DFT results

r2SCAN meta-GGA predicts that the (211) facet of Rh2ZrY (Fm-3m, No. 225) has a surface energy of 1.5 J/m2.
r2SCAN meta-GGA gives the (010) facet of D011 nickel trialuminide (3.7 Å film) (remark: doubtful: it includes the strain energy of another functional's geometry) a surface energy of 1.8 J/m2.
r2SCAN meta-GGA predicts that the (110) facet of AlMoTi2 (I4/mmm, No. 139) has a surface energy of 2.5 J/m2.
GGA-PBE predicts that the (010) surface of Ag2S (Cmcm) (3.7 Å film) has a surface energy of 0.1 J/m2.
r2SCAN meta-GGA gives the (201) facet of Pt2LuSi (Pnma, No. 62) a surface energy of 1.6 J/m2.
GGA-PBE predicts that the (0001) facet of alpha-bismuth (19.2 Å film) (remark: doubtful: it includes the strain energy of another functional's geometry) has a surface energy of 0.2 J/m2. Experimentally, Bi (phase not stated) has a mean surface energy of 0.55 J/m² (523 K, approximate value).
PET-OMat-S+D3(BJ) (machine-learned potential) gives the (11-20) facet of Zn3CdS2Se2 (P3m1, No. 156) (8.0 Å film) a surface energy of 0.5 J/m2.
r2SCAN meta-GGA predicts that the (112) facet of CoMoP (Pnma, No. 62) has a surface energy of 2.1 J/m2.
rev-vdW-DF2 predicts that the (010) facet of Al6MoTi (C2/m, No. 12) (9.5 Å film) (remark: doubtful: it includes the strain energy of another functional's geometry) has a surface energy of 2.0 J/m2.
r2SCAN meta-GGA gives the (110) facet of antifluorite diberyllium boride (9.7 Å film) (remark: doubtful: it includes the strain energy of another functional's geometry) a surface energy of 2.2 J/m2.
r2SCAN meta-GGA predicts that the (110) facet of OsTcHf2 (Fm-3m, No. 225) has a surface energy of 2.7 J/m2.
r2SCAN meta-GGA gives the (10-12) surface of AcCuGe (P63/mmc) a surface energy of 1.0 J/m2.
r2SCAN meta-GGA predicts that the (0001) facet of Al2LaSi2 (P-3m1, No. 164) has a surface energy of 0.9 J/m2.
r2SCAN+D4 gives the (101) facet of CdI (P2_1/m, No. 11) a surface energy of 0.1 J/m2.
r2SCAN+rVV10 predicts that the (10-14) facet of CuRa2O2I (R-3m, No. 166) has a surface energy of 0.4 J/m2.
r2SCAN+rVV10 gives the (11-1) facet of RuSb2Te (P-1, No. 2) a surface energy of 1.0 J/m2.
GGA-PBE predicts that the (10-14) facet of Nb2CN (R-3m, No. 166) has a surface energy of 1.4 J/m2.
r2SCAN meta-GGA gives the (101) surface of Pt2CuZn (P4/mmm) a surface energy of 1.9 J/m2.
GGA-PBE predicts that the (110) facet of B2 W0.5Mo0.5 (Pm-3m, No. 221) (13.3 Å film) (remark: doubtful: it includes the strain energy of another functional's geometry) has a surface energy of 3.0 J/m2.
GGA-PBE predicts that the (110) facet of tetrataenite (FeNi) (10.7 Å film) has a surface energy of 2.4 J/m2.
GGA-PBE predicts that the (10-10) facet of hexagonal close-packed technetium has a surface energy of 2.6 J/m2.
r2SCAN meta-GGA gives the (103) surface of MgPd2Si2 (I4/mmm) a surface energy of 1.0 J/m2.
GGA-PBEsol predicts that the (010) facet of Cu5Ni (C2/m, No. 12) (7.5 Å film) has a surface energy of 2.0 J/m2.
GGA-PBE predicts that the (11-20) facet of HfSiC2 (P3m1, No. 156) (5.0 Å film) (remark: doubtful: it includes the strain energy of another functional's geometry) has a surface energy of 1.9 J/m2.